AlNi6Fe5 (Immm) was studied in MACE-MPA-0 (machine-learned potential), where its conventional cell volume (Z = 2) equals 277.1 Å³ and its volume per atom equals 11.55 Å³.
Within HSE, LiGe2As3 (Imm2) is found to have a conventional cell volume of 275.4 Å³ and a number of formula units Z of 2.
Ag2Mg5Ca (Immm) was studied in r²SCAN, where its conventional cell volume (16 atoms) equals 367.4 Å³.
Within WC, Cr (Im-3m) (remark: doubtful) is found to have a conventional cell volume (2 atoms) of 22.38 Å³.
NaSb5O8 (P-1) was studied in HSE, where its conventional cell volume equals 503.4 Å³ and its number of formula units Z equals 2.
Within r²SCAN, GaAl3Sb4 (P-43m) is found to have a conventional cell volume of 234.0 Å³ and a number of atoms in the cell of 8.
Within MEAM (force field), Ni7Co2Mn3 (P2/m) is found to have a conventional cell volume of 135.3 Å³ and a number of atoms in the cell of 12.
Sc3Se5 (P-1) was studied in r2SCAN+rVV10, where its conventional cell volume equals 1572 Å³, its number of formula units Z equals 8 and its volume per atom equals 24.56 Å³.
Within GGA-PBEsol, Sr4Cd3AgIn4 (Pm) is found to have a conventional cell volume (Z = 1) of 332.6 Å³ and a volume per atom of 27.72 Å³.
K2NiF4-type ZnK2F4 was studied in GGA-PBEsol, where its conventional cell volume (14 atoms) equals 214.9 Å³ and its volume per atom equals 15.35 Å³.
Within LDA, Cd3HgTe4 (Amm2) is found to have a conventional cell volume of 538.3 Å³, a number of formula units Z of 2 and a volume per atom of 33.64 Å³.
Within MACE-MPA-0 (machine-learned potential), NiCu3Ti12 (I4/mmm) is found to have a conventional cell volume (32 atoms) of 503.5 Å³.
Y2CuAl (Fm-3m) was studied in r²SCAN, where its conventional cell volume (Z = 4) equals 362.4 Å³ and its volume per atom equals 22.65 Å³.
Sc3GaN4 (C2/m) was studied in GGA-PBE, where its conventional cell volume equals 178.3 Å³ and its number of formula units Z equals 2.
CuAg (R-3m) was studied in vdW-DF-cx, where its conventional cell volume (hexagonal axes, 6 atoms) equals 85.96 Å³.
Within GGA-PBEsol, GaInSb2 (Cm) is found to have a conventional cell volume of 197.1 Å³ and a number of atoms in the cell of 8.